Calculations on cubic AgMgSc$_{2}$ (Fm$\bar{3}$m) with r²SCAN yield an electron-phonon coupling strength λ of 0.428 and an electron mean free path at 300 K of 4.172 nm.
With GGA-PBEsol, we obtain for orthorhombic RhRu$_{7}$ (Fmm2) an electron-phonon coupling strength λ of 0.430 and an electron mean free path at 300 K of 7.772 nm.
Calculations on orthorhombic AgRu$_{2}$W (Ama2) (on the lattice of WRu2Ir) with r²SCAN yield an electron-phonon coupling strength λ of 0.544 and an electron mean free path at 300 K of 3.414 nm.
With GGA-PBEsol, we obtain for half-Heusler MgPtSb (F-43m) an electron-phonon coupling strength λ of 0.389 and an electron mean free path at 300 K of 10.26 nm.
Calculations on orthorhombic CoGe$_{2}$ (Pnnm) with GGA-PBEsol yield an electron-phonon coupling strength λ of 0.489 and an electron mean free path at 300 K of 4.117 nm.
Calculations on orthorhombic AuCu$_{2}$ (Immm) with GGA-PBEsol yield an electron-phonon coupling strength λ of 0.141 and an electron mean free path at 300 K of 34.29 nm.